Calculated properties

- Mo3V4W4 (C2/m, no. 12), (80-1) face, outermost layer Mo3V4W4, subsurface Mo3V4W4: r2SCAN outward displacement of the outermost W atoms relative to the slab centre -0.06 Å, outward displacement of the outermost Mo atoms relative to the slab centre -0.03 Å, outward displacement of the outermost V atoms relative to the slab centre -0.11 Å
- Na3GaS3 (P21/c), (001) surface, ending in S over Na: r2SCAN outward displacement of the outermost S atoms relative to the slab centre -0.09 Å